DFT-PBEsol gives hexagonal ScAuGe (space group P6_3mc) (+1% uniaxial strain along [11-20]) (remark: doubtful) a λ of 0.239 and an electron mean free path (EMFP) at 300 K of 43.87 nm.

r²SCAN+rVV10 predicts that Ru(0001) in contact with Na2O(110) (antifluorite structure) (remark: this method failed a lab check: a work of adhesion's change between two substrates) has a reversible work per unit area to separate the interface into two free surfaces of 1.23 J m-2, a work of adhesion (lesser of the work of separation and twice the metal surface energy) of 1.23 J m-2 and a contact angle of 128 degrees.

DFT-HSE06 predicts that tetragonal SrAg2SnSe4 (space group I-42m) (remark: doubtful) has a calculated direct gap E_g,dir of 1.340 eV.

DFT-PBEsol predicts that Ti2B (space group R3m) has a min. optical phonon freq. at Γ (imag. as negative) of 71.57 cm^-1.

SCAN predicts that Rh5Si3 (space group Pbam) (remark: doubtful: it includes the strain energy of another functional's geometry) has a formation enthalpy of -0.82 eV/atom.

DFT-HSE06 gives trigonal CaBi2O6(10-11) (space group P-31m) (terminated by O over O and Bi, from the bulk band edges) a surface electron affinity χ of 5.95 eV.

DFT-HSE06 predicts that trigonal SrPdRuO6 (space group P312) has a calculated min. direct gap of 0.81 eV.

DFT-r2SCAN gives CaMn6Sn6 (space group P6/mmm) a density of 7.02 g/cm^3, a formation energy ΔE_cp relative to the most competing phases of 10 meV/atom, a cohesive energy of 3.32 eV/atom and a DOS at the Fermi level of 0.42 per eV per atom.

r²SCAN shifted to the HSE06 gap predicts that monoclinic TlFeVSe3 (space group P2_1/m) has a calculated absorption threshold measured from the band-gap energy of 0.09 eV, an E_onset (direct absorption, α = 10/μm) of 1.32 eV, a direct-transition absorption coefficient α(589 nm) of 17 per μm and an ideal solar cell efficiency for a 0.5 μm thick absorber with direct absorption only of 23.8 %.

r²SCAN+U predicts that Mn3O(SeO3)3 (space group C2/m) has an average QTAIM atomic volume of Mn of 8.9 Å³, an average QTAIM atomic volume of Se of 16.3 Å³ and an average QTAIM atomic volume of O of 14.7 Å³.

DFT-r2SCAN gives cubic Ra2LuTaO6 (space group Fm-3m) a highest O NQR frequency of 0.100 MHz.

DFT-r2SCAN predicts that β-molybdenum disilicide(10-10) (space group P6_222) (terminated by 2 Si over Si, from the bulk band edges) has a surface ionization energy of 4.39 eV.

DFT-r2SCAN gives NbTe3 (space group Cmcm) an electrical resistivity along the a axis at 300 K of 29 micro-ohm cm, a ρ_b(300 K) of 390 micro-ohm cm and a resistivity ρ_c at T = 300 K of 79 micro-ohm cm.

r²SCAN+rVV10 predicts that monoclinic AgCd2InS4 (space group Cm) has a VB1–VB2 splitting of 0.15 eV.

r²SCAN shifted to the HSE06 gap predicts that Yb2Sn2O7 (space group Fd-3m) has an E_onset (direct absorption, α = 10/μm) of 4.67 eV, a direct-transition absorption coefficient α(589 nm) of 0.00 per μm and an ideal solar cell efficiency for a 0.5 μm thick absorber with direct absorption only of 0.0 %.

DFT-HSE06 gives Ce3TaO6Br3 (space group P63/m) a calculated band gap E_g of 0.00 eV.

DFT-r2SCAN gives orthorhombic CuNiSbS4 (space group Imma) an energy above the convex hull of 25 meV/atom, a cohesive energy of 3.62 eV/atom, a density of 4.77 g/cm^3 and a SOC-corrected formation energy of -0.347 eV/atom.

DFT-r2SCAN gives monoclinic HfZr4O (space group C2/c) a volume of 19.7 Å^3/atom.

DFT-r2SCAN gives monoclinic YMn2Pd8 (space group C2/m) a largest spin magnetic moment in an atom-centered sphere of 4.16 μ_B.

DFT-r2SCAN gives tetragonal Sr5In2As (space group I4/mcm) a volume of 36.1 Å^3/atom.

DFT-r2SCAN predicts that tetragonal NpNi2Ge2 (space group I4/mmm) has an unscreened intraband plasma energy of 3.55 eV, a lowest plasmon excitation energy of 16.31 eV, a solar absorptivity of the opaque material of 47 %, a daylight transmittance of a 10 nm film of 37 % and a mean ε2 over 800–2500 nm (interband only, no Drude term) of 27.

DFT-r2SCAN predicts that AlB2As3 (space group I-4m2) (at 10 GPa) (remark: without LO-TO splitting) has a highest phonon wavenumber at q = 0 (without LO–TO splitting) of 710 cm^-1.

HSE06 + spin-orbit coupling gives wurtzite gallium antimonide a Seebeck coefficient S_a of the undoped material at 300 K of -269 uV/K, a Seebeck coefficient S_a of the undoped material at 600 K of -274 uV/K, a Seebeck coefficient S_a of the undoped material at 900 K of -233 uV/K, a thermopower S (undoped, c direction, 300 K) of 285 uV/K, a thermopower S (undoped, c direction, 600 K) of 75 uV/K and a thermopower S (undoped, c direction, 900 K) of -112 uV/K.

r²SCAN+rVV10 gives Ca2InBi3 (space group C2/c) an average QTAIM atomic volume of Ca of 15.3 Å³, an average QTAIM atomic volume of In of 29.2 Å³ and an average QTAIM atomic volume of Bi of 40.0 Å³.